First-principles data

r²SCAN predicts that Co3Ni2Pt (P-1, triclinic) has a formation energy of 0.0 eV/atom.

r2SCAN+U+rVV10 predicts that MnIn5Br8 (R3m, rhombohedral) has a site moments (Mn) of 4.39 μB.

r²SCAN predicts that ZrNbRu2 (P4/mmm, tetragonal) has an interband ε2 (3 eV) of 28 and an interband ε2 (5 eV) of 16.

r2SCAN+rVV10 predicts that Cmcm SrSn(010) on P63/mmc Ta4AlC3(0001) has a work of separation of 1.67 J/m², a shortest distance across of 2.77 Å and a contact potential of -2.78 eV.

HSE predicts that Cd3BiI3 (Pm) has a volume of 44 Å³/atom.

r²SCAN gives the (111) surface of ScNi (Pm-3m) (ending in half a plane of Ni over Sc) a work function of 3.3 eV.

r²SCAN gives Nb5Fe4P4 (I4/m, tetragonal) a states at the Fermi level per eV per atom of its element (Nb 4d) of 0.49, a states at the Fermi level per eV per atom of its element (Fe 3d) of 0.80 and a states at the Fermi level per eV per atom of its element (P 3p) of 0.058.

GGA-PBEsol gives ScZrIr2 (Fm-3m) (remark: without LO-TO splitting) a highest zone-center phonon of 257 cm-1.